First-principles data

CoPt (P4/nmm) (on the lattice of RuPt) was studied in PBEsol+DMFT, where its Sommerfeld coefficient γ equals 67.66 mJ/(mol K²). Within DFT-r2SCAN, intermetallic Sc5ZrRu4 (P4/mmm) is found to have an E_hull of 117 meV atom⁻¹, an E_coh of 5.57 eV per atom, a DOS at the Fermi level of 0.68 per eV per atom, a band-structure Sommerfeld coefficient γ_band of 16.1 mJ/(mol K²) and a density ρ of 6.67 g/cm³. Within DFT-r2SCAN, the scandium iron copper carbide Sc2FeCuC (P4/mmm) is found to have an E_hull of 78 meV atom⁻¹, an E_coh of 5.17 eV per atom, a DOS at the Fermi level of 0.35 per eV per atom, a band-structure Sommerfeld coefficient γ_band of 4.10 mJ/(mol K²) and a density ρ of 4.90 g/cm³. Within PBEsol+DMFT, CrSi (P21/c) (-3% uniaxial strain along [100]) is found to have a Sommerfeld coefficient γ of 3.622 mJ/(mol K²).